Simulation summary

* W2Co6Al3Cu (I4mm): DFT (r2SCAN) transverse acoustic velocity v$_{T}$ in polycrystalline form 3.561 km s⁻¹, Θ$_{D}$ (elastic) 519.4 K
* InSc3N4 (Imm2), on the lattice of GaSc3N4: DFT-PBEsol transverse acoustic velocity v$_{T}$ in polycrystalline form 3.198 km s⁻¹, Θ$_{D}$ (elastic) 461.4 K
* orthorhombic ZrNb$_{3}$Ti$_{4}$Ge$_{4}$ (Amm2): PET-OMat-S (machine-learned potential) transverse acoustic velocity v$_{T}$ in polycrystalline form 3.218 km s⁻¹, Θ$_{D}$ (elastic) 415.5 K
* monoclinic Ag$_{2}$ZnSiS$_{2}$Te$_{2}$ (Cm): PET-MAD-S 1.6 (machine-learned potential) transverse acoustic velocity v$_{T}$ in polycrystalline form 1.816 km s⁻¹, Θ$_{D}$ (elastic) 208.2 K
* monoclinic ordered Mg$_{0.25}$Zn$_{0.75}$Se$_{0.5}$Te$_{0.25}$S$_{0.25}$ (Cm): PET-OMat-S (machine-learned potential) transverse acoustic velocity v$_{T}$ in polycrystalline form 2.261 km s⁻¹, Θ$_{D}$ (elastic) 257.3 K
* cubic ordered Ba$_{0.5}$Sr$_{0.5}$NbO$_{3}$ (Fm-3m): hybrid DFT (HSE06) transverse acoustic velocity v$_{T}$ in polycrystalline form 3.898 km s⁻¹, Θ$_{D}$ (elastic) 546.2 K
* monoclinic ordered TaPtSi$_{0.5}$Ge$_{0.5}$ (Pm): DFT (r2SCAN) transverse acoustic velocity v$_{T}$ in polycrystalline form 2.345 km s⁻¹, Θ$_{D}$ (elastic) 311.8 K
* tetragonal ordered GaP$_{0.2}$As$_{0.8}$ (I-4): DFT-PBEsol transverse acoustic velocity v$_{T}$ in polycrystalline form 2.974 km s⁻¹, Θ$_{D}$ (elastic) 349.9 K